## SbAsTeSe₂ (R3m, No. 160), As(Sb) center, in the growth that favours it most
r2SCAN+rVV10 with HSE06 band edges results
defect formation energy E^f for a mid-gap Fermi level: 0.10 eV

## aragonite CaCO3 (Pnma), interstitial Li, in the growth that favours it most
r2SCAN with HSE06 band edges results
defect formation energy E^f for a mid-gap Fermi level: 0.79 eV

## wurtzite BeO, Oᵢ center, in the growth that favours it most
r2SCAN with HSE06 band edges results
remark: further charges may be stable
defect formation energy E^f for a mid-gap Fermi level: 4.98 eV

## pyrochlore Bi₂Pt₂O₇, N(O) center, site 48f at 0.42 0.12 0.12, in equilibrium with the phases into which the crystal would decompose
r2SCAN with HSE06 band edges results
defect formation energy E^f for a mid-gap Fermi level: 2.71 eV

## Cu2HgIn2S5 (Cm), Cu on In's site, site 2a at 0.79 0 0.81, in the growth that favours it most
r2SCAN with HSE06 band edges results
remark: further charges may be stable
defect formation energy E^f for a mid-gap Fermi level: 0.59 eV

## Sr₃As₄ (Fdd2, No. 43), C(As) center, site 16b at 0.09 0.5 0.0, in the growth that favours it most
r2SCAN+rVV10 with HSE06 band edges results
defect formation energy E^f for a mid-gap Fermi level: 3.34 eV

## ordered ZnSiSb₀.₅As₁.₅ (C2, No. 5), Sb(As) center, site 4c at 0.25 0.27 0.74, in the growth that favours it most
r2SCAN with HSE06 band edges results
defect formation energy E^f for a mid-gap Fermi level: 0.20 eV

## Ag₂SnTe₂Se (Cmc2₁, No. 36), Se(Te) center, in the growth that favours it most
r2SCAN+rVV10 with HSE06 band edges results
defect formation energy E^f for a mid-gap Fermi level: 0.05 eV